{"formula": "Rh3PbB2", "sg": "P6/mmm", "xc": "r2SCAN+rVV10", "total magnetic moment [μB/formula unit]": 0.00}
{"formula": "PbCdRu2O7", "sg": "No. 74", "xc": "DFT-r2SCAN", "total magnetic moment [μB/formula unit]": 0.00}
{"formula": "ZrCoBi", "sg": "F-43m", "xc": "DFT-r2SCAN", "total magnetic moment [μB/formula unit]": 0.00}
{"formula": "CdSO4", "sg": "No. 63", "xc": "DFT-r2SCAN", "total magnetic moment [μB/formula unit]": 0.00}
{"formula": "HfV2Ga4", "sg": "No. 139", "xc": "DFT-r2SCAN", "total magnetic moment [μB/formula unit]": 0.00}
{"formula": "LaSc5Rh4", "sg": "No. 123", "xc": "r2SCAN+rVV10", "total magnetic moment [μB/formula unit]": 0.00}
{"formula": "Ce2Sb", "sg": "No. 139", "xc": "DFT-r2SCAN", "total magnetic moment [μB/formula unit]": 3.22}
{"formula": "Hf15WO32", "sg": "No. 8", "xc": "DFT-r2SCAN", "remark": "the magnetic order is undecided", "total magnetic moment [μB/formula unit]": 2.00}
{"formula": "Co6CuRuAl4", "sg": "I4mm", "xc": "DFT-HSE06", "remark": "doubtful: it relaxed to a cell whose proportions differ from the given one's by over 8%; another spin order may be lower", "total magnetic moment [μB/formula unit]": 11.00}
{"formula": "sarcopside-type Ni3(PO4)2", "xc": "r2SCAN+U+rVV10", "total magnetic moment [μB/formula unit]": 0.00}
{"formula": "Ca3Pt2Ge3", "sg": "No. 63", "xc": "DFT-PBEsol", "total magnetic moment [μB/formula unit]": 0.00}
{"formula": "KAgVF7", "sg": "Imma", "xc": "r2SCAN+U", "total magnetic moment [μB/formula unit]": 0.00}
{"formula": "Li3IrPd4Cd4In4", "sg": "No. 225", "xc": "r2SCAN+rVV10", "total magnetic moment [μB/formula unit]": 0.00}
{"formula": "NaF3", "sg": "R-3m", "xc": "DFT-r2SCAN", "total magnetic moment [μB/formula unit]": 0.00}
{"formula": "cubic perovskite BaNbO3", "sg": "No. 221", "xc": "DFT-r2SCAN", "total magnetic moment [μB/formula unit]": 0.00}
{"formula": "Pb3CdI8", "sg": "R-3m", "xc": "r2SCAN+rVV10", "total magnetic moment [μB/formula unit]": 0.00}
{"formula": "Fe4TeSeO12", "sg": "No. 65", "xc": "DFT-PBEsol", "remark": "another spin order may be lower", "total magnetic moment [μB/formula unit]": 5.68}
{"formula": "ZrIBr", "sg": "No. 62", "xc": "r2SCAN+rVV10", "total magnetic moment [μB/formula unit]": 0.00}
{"formula": "Ce2RhIn8", "sg": "No. 123", "xc": "DFT-r2SCAN", "total magnetic moment [μB/formula unit]": 0.00}
{"formula": "Sc2ZrCu3", "sg": "No. 123", "xc": "DFT-r2SCAN", "total magnetic moment [μB/formula unit]": 0.00}
{"formula": "Ti2PdFeZn2In2", "sg": "P-4m2", "xc": "DFT-r2SCAN", "remark": "doubtful; another spin order may be lower", "total magnetic moment [μB/formula unit]": 1.07}
{"formula": "TaNbB3", "sg": "No. 63", "xc": "DFT-r2SCAN", "total magnetic moment [μB/formula unit]": 0.00}
{"formula": "Tb2Rh9B6", "sg": "No. 191", "xc": "DFT-r2SCAN", "remark": "4f moments left out", "total magnetic moment [μB/formula unit]": 0.00}
{"formula": "NbFeS5", "sg": "No. 11", "xc": "DFT-HSE06", "remark": "doubtful: the cell's symmetry or starting geometry may have kept it from a lower structure; other calculations of this phase find no net moment", "total magnetic moment [μB/formula unit]": 1.20}
{"formula": "AgAl(AsO4)F", "sg": "No. 15", "xc": "r2SCAN+rVV10", "total magnetic moment [μB/formula unit]": 0.00}
{"formula": "NaLi3(SO4)2", "sg": "No. 143", "xc": "DFT-r2SCAN", "total magnetic moment [μB/formula unit]": 0.00}
{"formula": "MnAu2F8", "sg": "No. 2", "xc": "r2SCAN+U+rVV10", "total magnetic moment [μB/formula unit]": 0.00}
{"formula": "Mn2CoNi", "sg": "No. 44", "xc": "DFT-r2SCAN", "total magnetic moment [μB/formula unit]": 0.00}
{"formula": "NbRu3Co2", "sg": "P-6m2", "xc": "DFT-r2SCAN", "remark": "another spin order may be lower", "total magnetic moment [μB/formula unit]": 4.20}
{"formula": "CuCr2SnO6", "sg": "No. 146", "xc": "DFT-r2SCAN", "remark": "another spin order may be lower", "total magnetic moment [μB/formula unit]": 5.0}
{"formula": "RbTe6", "sg": "No. 65", "xc": "r2SCAN+rVV10", "total magnetic moment [μB/formula unit]": 0.00}
{"formula": "CuMgCoO3", "sg": "No. 156", "xc": "r2SCAN+U", "total magnetic moment [μB/formula unit]": 0.00}